{"compound": "Ta4SiSe8", "space_group": "F-43m", "method": "r2SCAN meta-GGA", "interband ε2 (3 eV)": 6.9, "interband ε2 (5 eV)": 10}
{"compound": "Zr3Ta2Ga3", "space_group": "P63/mcm", "method": "r2SCAN meta-GGA", "interband ε2 (3 eV)": 13, "interband ε2 (5 eV)": 9.4}
{"compound": "ScAl2", "space_group": "P63/mmc", "method": "r2SCAN meta-GGA", "interband ε2 (3 eV)": 19, "interband ε2 (5 eV)": 9.6}
{"compound": "LaRhGa2", "space_group": "Cmcm", "method": "r2SCAN meta-GGA", "interband ε2 (0.5 eV)": 63, "interband ε2 (0.75 eV)": 36, "interband ε2 (1 eV)": 27, "interband ε2 (1.25 eV)": 23, "interband ε2 (1.5 eV)": 23, "interband ε2 (2 eV)": 21}
{"compound": "La6As3Se2S", "space_group": "C2/m", "method": "r2SCAN+rVV10", "interband ε2 (0.5 eV)": 2.2, "interband ε2 (0.75 eV)": 0.67, "interband ε2 (1 eV)": 0.30, "interband ε2 (1.25 eV)": 0.21, "interband ε2 (1.5 eV)": 0.23, "interband ε2 (2 eV)": 1.1}
{"compound": "FeCo2Ir", "space_group": "P4/mmm", "method": "r2SCAN meta-GGA", "interband ε2 (0.5 eV)": 59, "interband ε2 (0.75 eV)": 39, "interband ε2 (1 eV)": 28, "interband ε2 (1.25 eV)": 22, "interband ε2 (1.5 eV)": 23, "interband ε2 (2 eV)": 21}
{"compound": "Y2RhCu", "space_group": "Fm-3m", "method": "r2SCAN meta-GGA", "interband ε2 (0.5 eV)": 70, "interband ε2 (0.75 eV)": 23, "interband ε2 (1 eV)": 13, "interband ε2 (1.25 eV)": 15, "interband ε2 (1.5 eV)": 9.6, "interband ε2 (2 eV)": 8.1}
{"compound": "LaIr2Al5", "space_group": "Immm", "method": "r2SCAN meta-GGA", "interband ε2 (3 eV)": 10, "interband ε2 (5 eV)": 8.4}
{"compound": "Ba2CaZn3", "space_group": "Cmmm", "method": "r2SCAN meta-GGA", "interband ε2 (0.5 eV)": 103, "interband ε2 (0.75 eV)": 50, "interband ε2 (1 eV)": 26, "interband ε2 (1.25 eV)": 16, "interband ε2 (1.5 eV)": 12, "interband ε2 (2 eV)": 11}
{"compound": "YNiIn4", "space_group": "Cmcm", "method": "r2SCAN meta-GGA", "interband ε2 (3 eV)": 17, "interband ε2 (5 eV)": 6.8}
{"compound": "CoSi4", "space_group": "P3121", "method": "r2SCAN meta-GGA", "interband ε2 (3 eV)": 31, "interband ε2 (5 eV)": 16}
{"compound": "PtAu5", "space_group": "Cmmm", "method": "r2SCAN meta-GGA", "interband ε2 (3 eV)": 9.3, "interband ε2 (5 eV)": 5.1}
{"compound": "MgCu2", "space_group": "Fd-3m", "method": "r2SCAN meta-GGA", "interband ε2 (0.5 eV)": 120, "interband ε2 (0.75 eV)": 22, "interband ε2 (1 eV)": 11, "interband ε2 (1.25 eV)": 5.3, "interband ε2 (1.5 eV)": 3.0, "interband ε2 (2 eV)": 9.5}
{"compound": "BaLa5In6", "space_group": "P2/m", "method": "r2SCAN meta-GGA", "interband ε2 (0.5 eV)": 52, "interband ε2 (0.75 eV)": 39, "interband ε2 (1 eV)": 33, "interband ε2 (1.25 eV)": 30, "interband ε2 (1.5 eV)": 30, "interband ε2 (2 eV)": 23}
{"compound": "PtSnS3", "space_group": "Pnma", "method": "r2SCAN+rVV10", "interband ε2 (3 eV)": 15, "interband ε2 (5 eV)": 7.7}
{"compound": "Ti8C3ON3", "space_group": "R-3m", "method": "r2SCAN meta-GGA", "interband ε2 (0.5 eV)": 49, "interband ε2 (0.75 eV)": 44, "interband ε2 (1 eV)": 31, "interband ε2 (1.25 eV)": 25, "interband ε2 (1.5 eV)": 22, "interband ε2 (2 eV)": 13}
{"compound": "SrAu2Ga5", "space_group": "C2/m", "method": "r2SCAN meta-GGA", "interband ε2 (0.5 eV)": 66, "interband ε2 (0.75 eV)": 50, "interband ε2 (1 eV)": 41, "interband ε2 (1.25 eV)": 42, "interband ε2 (1.5 eV)": 40, "interband ε2 (2 eV)": 29}
{"compound": "Rh4Zn2InSn", "space_group": "P4/mmm", "method": "r2SCAN meta-GGA", "interband ε2 (0.5 eV)": 13, "interband ε2 (0.75 eV)": 16, "interband ε2 (1 eV)": 23, "interband ε2 (1.25 eV)": 23, "interband ε2 (1.5 eV)": 20, "interband ε2 (2 eV)": 21}
{"compound": "Pd4Cu3", "space_group": "R-3m", "method": "r2SCAN meta-GGA", "interband ε2 (0.5 eV)": 123, "interband ε2 (0.75 eV)": 52, "interband ε2 (1 eV)": 37, "interband ε2 (1.25 eV)": 30, "interband ε2 (1.5 eV)": 23, "interband ε2 (2 eV)": 16}
{"compound": "La3ZnGa2", "space_group": "P4/mmm", "method": "r2SCAN meta-GGA", "interband ε2 (0.5 eV)": 38, "interband ε2 (0.75 eV)": 27, "interband ε2 (1 eV)": 37, "interband ε2 (1.25 eV)": 46, "interband ε2 (1.5 eV)": 38, "interband ε2 (2 eV)": 23}
{"compound": "YIrGa4", "space_group": "Pmma", "method": "r2SCAN meta-GGA", "interband ε2 (3 eV)": 18, "interband ε2 (5 eV)": 11}
{"compound": "MnRhCuZn", "space_group": "I-4m2", "method": "r2SCAN meta-GGA", "interband ε2 (0.5 eV)": 14, "interband ε2 (0.75 eV)": 40, "interband ε2 (1 eV)": 45, "interband ε2 (1.25 eV)": 48, "interband ε2 (1.5 eV)": 43, "interband ε2 (2 eV)": 31}
{"compound": "Ba3BiSn2O9", "space_group": "P-3m1", "method": "r2SCAN meta-GGA", "interband ε2 (0.5 eV)": 0.00, "interband ε2 (0.75 eV)": 0.00, "interband ε2 (1 eV)": 0.00, "interband ε2 (1.25 eV)": 0.00, "interband ε2 (1.5 eV)": 0.00, "interband ε2 (2 eV)": 0.11}
{"compound": "Hf6PdSe2", "space_group": "P-62m", "method": "r2SCAN meta-GGA", "interband ε2 (3 eV)": 15, "interband ε2 (5 eV)": 9.7}